LiAgIn2Se4 (Ama2) was studied in sX-LDA (remark: doubtful: it includes the strain energy of another functional's geometry), where its energy difference ΔE with respect to the I-4 ordered configuration equals 55.91 meV per atom.